formula; space group; method; remark; K/G; longitudinal speed of sound [km s⁻¹]; shear sound velocity [km s⁻¹]; Debye-averaged speed of sound [km s⁻¹]; Debye temp. [K]; amorphous limit of the lattice thermal conductivity [W/mK]
Li2VO(SO4)2; I4cm; r2SCAN+U; -; 1.72; 5.54; 3.17; 3.53; 457; 1.3
Fe13Ge2; P-1; r2SCAN meta-GGA; metallic, and in good metals electrons carry most of the heat; 2.11; 5.68; 3.06; 3.41; 445; 1.3